First-principles data

CaPd2Sb in Pnma
functional: r2SCAN meta-GGA
plasma frequency: 2.43 eV
rms band velocity at the Fermi level: 3.97 ×10⁵ m/s
ρλ: 36.0 ×10⁻¹⁶ Ω m²
minimum plasma energy ħω_p: 1.87 eV
ωp,max: 3.04 eV
best-axis ρλ: 25.1 ×10⁻¹⁶ Ω m²

C6H8AgN3O2 in P2_1
functional: r2SCAN+rVV10
band gap pressure coefficient: -61.5 meV/GPa
calculated band gap volume deformation potential: 1.16 eV
calculated dE_g^dir/d ln V: 1.44 eV
bulk modulus (K): 18.8 GPa

Sc6Sn2B in Fm-3m
functional: r2SCAN meta-GGA
magnitude of the Sc spin magnetic moment with spin-orbit coupling: 0.18 Bohr magnetons
net spin magnetisation including spin-orbit coupling: 2.20 μB per formula unit

Cu5FeO8 in F-43m
functional: r2SCAN+U
EFG tensor eigenvalue Vzz for Fe: 0.00 ×10²¹ V/m²

HfRh7As2 in I4/mmm
functional: r2SCAN meta-GGA
magnitude of the As quadrupole coupling constant: 19.6 MHz
highest As NQR frequency: 9.78 MHz

Ca2CuZn in R3m
functional: r2SCAN+rVV10
interband contribution to ε2 at 0.5 eV: 70
interband contribution to ε2 at 0.75 eV: 20
interband contribution to ε2 at 1 eV: 11
interband contribution to ε2 at 1.25 eV: 15
interband contribution to ε2 at 1.5 eV: 11
interband contribution to ε2 at 2 eV: 4.6

Zr2MoGe6 in C222, neutral molybdenum-on-zirconium antisite defect, 36-atom simulation cell, with respect to the elemental phases
functional: PET-MAD-S 1.6 (machine-learned potential)
defect formation energy: 1.37 eV

Mg3WO6 in R-3
functional: HSE06 hybrid DFT
ion-clamped dielectric constant: 3.62
refractive index n: 1.90
optical birefringence: 0.029
reflectance in the transparent region below the gap: 0.097
αel: 12.1 Å³ per formula unit

MnNi14Ge in P4/mmm
functional: r2SCAN meta-GGA
V/N: 10.8 Å3/atom

MgPtPdSi in Pmmm
functional: r2SCAN meta-GGA
volumetric mass density: 10.15 g cm⁻³
mean distance to the closest neighbouring atom: 2.643 Å
cell parameter a: 3.345 Å
unit-cell parameter b: 4.091 Å
unit cell dimension c: 4.229 Å
mean distance between the silicon site and the 12 closest atoms: 2.760 Å

Sc2Te3 (scandium(III) telluride) in Immm, (010) slab, top layer Sc2Te3, then Sc2Te3, from the bulk band edges
functional: HSE06 hybrid DFT
VBM depth below vacuum: 4.87 eV

SrS in Pm-3m
functional: r2SCAN shifted to the HSE06 gap
static refractive index n(0): 2.27
ion-clamped dielectric constant: 5.16
refractive index n (λ = 589 nm): 2.39
Abbe number: 13
direct optical absorption onset E_onset at 1 μm⁻¹: 3.09 eV
calculated onset–gap separation (E_onset − E_gap): 0.36 eV
measured: SrS (Fm-3m): refractive index = 2.11 (at 590 nm); SrS (rock-salt, Fm-3m): electronic permittivity = 4.36

Mg2Ir5AlB2 in P4/mbm
functional: r2SCAN meta-GGA
work of adhesion at the interface with Cu(111) calculated with the r2SCAN functional: 2.97 J m-2
wetting ratio with the copper (111) surface calculated using the r²SCAN meta-GGA: 0.946

SnGe8Pb3 in Pmm2
functional: PET-MAD-S 1.6 (machine-learned potential)
bulk modulus K: 50 GPa

CoGa2 in P4/mmm
functional: LAK
calculated bandgap energy: 0.00 eV

Pb5Bi4Sn2Te13 in P-1
functional: r2SCAN meta-GGA
volumetric mass density: 7.23 g cm⁻³
energy relative to competing phases: 29 meV atom⁻¹
E_coh: 2.81 eV per atom

LiFeCr4S8 in P-1
functional: r2SCAN meta-GGA
maximum local moment m_max: 3.70 Bohr magnetons
magnetisation μ0M: 0.34 T
FM stabilisation energy against the most favourable competing order: -79 meV per magnetic atom

K2CdO2 in Pbcn
functional: r2SCAN meta-GGA
me* along c: 0.38 m₀
electron effective mass along b: 0.44 m₀
me* along a: 0.47 m₀

La3Mg2Sb6 in C2/m
functional: r2SCAN+rVV10
Fermi-level DOS projected onto La 5d orbitals (per eV per La atom): 0.12
Fermi-level DOS projected onto La 4f orbitals (per eV per La atom): 0.040
Fermi-level DOS projected onto Sb 5s orbitals (per eV per Sb atom): 0.014
Fermi-level DOS projected onto Sb 5p orbitals (per eV per Sb atom): 0.13

Mg4ZnCu3 in P4/mmm
functional: DFT-LDA
formation energy from the elements: -0.07 eV per atom

Rb4VBr6 in R-3c
functional: r2SCAN+U+rVV10
V–Br nearest-neighbor distance: 2.70 Å
Rb–Br nearest-neighbor distance: 3.32 Å

La2TiPd3As4 in P-4m2
functional: r2SCAN + SOC
orbital contribution to the Ti magnetic moment with spins oriented along the c axis: -0.010 Bohr magnetons

beta-gallium oxide in C2/m, iron-zirconium pair (Fe_Ga–Zr_Ga)
functional: r2SCAN meta-GGA
association energy (positive means attraction) for (Fe_Ga–Zr_Ga)^{+} formed from Fe_Ga^{0} + Zr_Ga^{+}: 0.06 eV
association energy (positive means attraction) for (Fe_Ga–Zr_Ga)^{0} formed from Fe_Ga^{-} + Zr_Ga^{+}: 0.66 eV

CoNiPd4 in C2/m
functional: r2SCAN meta-GGA
formation energy from the elements: 0.01 eV per atom

Ca4Ta6O19 in I23
functional: r2SCANh
formation energy from the elements: -3.20 eV per atom

ZnAl8 in I4/mmm
functional: r2SCAN meta-GGA
spectral extent of optical hyperbolicity: 0.00 eV
average imaginary part of the interband relative permittivity (800–2500 nm): 44

glassy Mg7Zn3
functional: r2SCAN meta-GGA
remark: a learned potential made the glass; some cells are partly ordered
constant-volume specific heat (harmonic approximation, 100 K): 0.433 kJ/(kg K)
constant-volume specific heat (harmonic approximation, 150 K): 0.544 kJ/(kg K)
constant-volume specific heat (harmonic approximation, 200 K): 0.597 kJ/(kg K)
constant-volume specific heat (harmonic approximation, 250 K): 0.625 kJ/(kg K)
constant-volume specific heat (harmonic approximation, 300 K): 0.641 kJ/(kg K)
constant-volume specific heat (harmonic approximation, 400 K): 0.658 kJ/(kg K)

Sc5Pd9Si7 in P-6
functional: r2SCAN meta-GGA
formation energy from the elements: -0.94 eV per atom

Ir(001)/Al2O3(100) (β-gallia type) interface
functional: r2SCAN+rVV10
film–substrate separation: 2.37 Å

Hf8RuTe6 in Pmmn
functional: r2SCAN meta-GGA
C44: 27.7 GPa
C55: 37.1 GPa
C66: 49.8 GPa

ε-molybdenum trioxide, +3% [100]/[010] shear strain
functional: rev-vdW-DF2
optical absorption threshold at 10 per micron: 2.898 eV
R at 589 nm: 23.42 %
refractive index n (λ = 589 nm): 2.875
imaginary part of the refractive index at 589 nm: 0.000
refractive index n (λ = 193 nm): 1.834
imaginary part of the refractive index at 193 nm: 0.955
measured: unstrained MoO3 (Pnma): refractive index = 2.3

Cs2CuMnI3Cl3 in Fmm2
functional: GGA-PBEsol
remark: doubtful: the gap is so narrow that the bands may be inverted
electron effective mass: 0.32 m₀